First-principles data

r2SCAN meta-GGA gives tetragonal TaNi9Ge2 in P4/mmm a volume of the conventional unit cell of 136.2 Å³ and a number of formula units Z of 1.

PET-MAD-S 1.6+D3(BJ) (machine-learned potential) predicts that ZrSn4S8Se2 in P3m1 has a unit-cell volume (15 atoms) of 352.1 Å³.

PET-OMAD-S (machine-learned potential) gives trigonal In3AlGa2P3As3 in P31m a volume of the unit cell (24 atoms) of 577.4 Å³.

DFT-LDA predicts that cubic LaMg2 in Fd-3m has a conventional cell volume (Z = 8) of 628.3 Å³.

PBE+U gives triclinic BaYCr2O6 in P-1 a unit cell volume of 240.6 Å³ and a number of formula units Z of 2.

GGA-PBEsol gives SiGe in P-3m1 a volume of the conventional unit cell of 85.04 Å³ and a number of atoms in the cell of 4.

GGA-PBEsol predicts that monoclinic ordered Sc0.5Al0.5N in C2/m has a volume of the conventional unit cell of 183.2 Å³ and a number of atoms in the cell of 16.

r2SCAN meta-GGA gives tetragonal CoPd8 in I4/mmm a volume of the unit cell of 263.3 Å³ and a number of atoms in the cell of 18.

r2SCAN+rVV10 predicts that Nb3B3C in Cmcm has a unit cell volume (28 atoms) of 292.3 Å³ and a volume per atom of 10.44 Å³.

r2SCAN meta-GGA predicts that tetragonal CdMnGa4S8 in P-4 has a unit cell volume of 313.0 Å³ and a number of formula units Z of 1.

PET-OMat-S (machine-learned potential) predicts that tetragonal Ba2Mg4Pb3Sb in P-4m2 has a unit-cell volume (Z = 1) of 310.3 Å³.

vdW-DF-C09 gives hexagonal TaC2 in P6/mmm a cell volume V of 27.26 Å³ and a number of atoms in the cell of 3.

rSCAN gives MgCuNiIn in F-43m a unit cell volume of 238.0 Å³ and a number of atoms in the cell of 16.

r2SCAN meta-GGA predicts that cubic Cu3Pt in Pm-3m has a volume of the unit cell of 50.01 Å³, a number of formula units Z of 1 and a volume per atom of 12.50 Å³.

HSE06 hybrid DFT predicts that Ga2AlN3 in P3m1 has a cell volume (Z = 2) of 132.5 Å³.

r2SCAN meta-GGA predicts that tetragonal LiIn2BiS2 in I-4m2 has a conventional cell volume of 327.7 Å³ and a number of atoms in the cell of 12.

GGA-PBEsol predicts that orthorhombic Pt2B in Fddd has a cell volume V (Z = 16) of 618.8 Å³.

HSE06+D3 predicts that ScGeSe in P-3m1 has a conventional cell volume (6 atoms) of 132.2 Å³.

r2SCAN+rVV10 predicts that trigonal Sn3Se7 in P-3m1 has a unit cell volume (30 atoms) of 783.6 Å³ and a volume per atom of 26.12 Å³.

rev-vdW-DF2 gives orthorhombic MnHfO2Br2 in Cmm2 a conventional cell volume of 243.4 Å³ and a number of formula units Z of 2.

r2SCAN meta-GGA predicts that zinc-blende InBi has a volume of the conventional unit cell of 308.7 Å³ and a number of formula units Z of 4.

r2SCAN meta-GGA gives tetragonal ZrV5Cr2 in I4/mmm a unit cell volume of 219.5 Å³ and a number of formula units Z of 2.

r2SCAN+rVV10 predicts that half-Heusler LiMgSb in F-43m has a unit-cell volume (12 atoms) of 289.1 Å³.

PET-OMat-S (machine-learned potential) gives tetragonal Mg2GeSiN4 in I-42m a volume of the conventional unit cell of 181.5 Å³ and a number of atoms in the cell of 16.